Within r2SCAN+rVV10, La2BaO4(3 1 1) surface (Fd-3m) is found to have a surface energy γ of 1.0 J/m2.
The (0001) surface of NaBa4C12H8 (P3m1) was studied in r2SCAN+rVV10, where its surface energy γ equals 0.1 J/m2.
Within r2SCAN+rVV10, Hg2Ag2Zr15Sb(2 1 1) surface (P42/m) is found to have a surface energy γ of 2.0 J/m2.
Within DFT-r2SCAN, calcium wolframate(1 0 1) surface (I41/a) (CaO-terminated, with O beneath) is found to have a surface energy γ of 0.7 J/m2.